DFT results

- SnAs2O7 in P2_1, no. 4: evGW0 from r2SCAN smallest direct gap from eigenvalue self-consistent GW0 6.20 eV
- SbAsSe3 in R3m, no. 160: evGW0 from r2SCAN smallest direct gap from eigenvalue self-consistent GW0 0.67 eV
- Mg2ZnN2 in P3m1, no. 156: evGW0 from r2SCAN smallest direct gap from eigenvalue self-consistent GW0 2.19 eV